Computed values

Within DFT (PBEsol), rhombohedral AlInSb$_2$ (space group #160) is found to have a unit-cell volume (hexagonal axes, 24 atoms) of 763.4 Å³ and a volume per atom of 31.81 Å³. Within HISS, tetragonal In$_3$LaMg$_4$ (space group #123) is found to have a cell volume of 211.2 Å³ and a number of atoms in the cell of 8.